We ran r2SCAN meta-GGA on zinc-blende ZnSe and found that its dE_g/dT at 300 K is -0.45 meV/K, its zero-point motion correction to the bandgap is -78 meV, its band gap renormalization at 300 K is -173 meV, its change in band gap from 0 to 300 K is -95 meV and its average electronic dielectric constant is 6.40. In the lab, it shows an electronic permittivity of 5.7. When a LaS(100)/KErTe₂(10-14) stack is calculated with r²SCAN+rVV10 with HSE06 band edges (remark: this method failed a lab check: a barrier's change between two metals on one substrate; 4f levels left out), the ΦBn is 0.14 eV and the ΦBp is 1.50 eV. We ran r²SCAN+D3(BJ) on As₃PS₆ (Pm) and found that its computed bandgap is 0.77 eV. When AgMg2InSe4 (Cm) is calculated with r²SCAN+rVV10 and r²SCAN, the average electronic dielectric constant is 5.92. When AgCd₂GaTe₄ (I-42m) is calculated with HSE06 hybrid DFT, the heat of formation is -0.50 eV/atom. When RbPaPuO₆ (Imma) is calculated with r2SCAN meta-GGA, the E_above_hull is 106 meV atom⁻¹, the crystal binding energy relative to isolated atoms is 6.03 eV/atom, the density is 6.26 g cm⁻³ and the ΔHf (incl. SOC) is -3.058 eV/atom. We ran anisotropic Eliashberg theory in r²SCAN on La₂Ni₃ZnSi₄ (P-4m2) (spin-orbit: if heavy) and found that its Tc (anisotropic Eliashberg, r2SCAN, any SOC correction included) is 0.3 K. We ran r²SCAN with HSE06 band edges on the Al(Ge) defect in SnGeO₄ (Cmmm) (remark: further charges may be stable) and found that its acceptor ionization energy (0/-) is 0.91 eV and its charge-state transition level (0/-) under the CBM is 2.06 eV.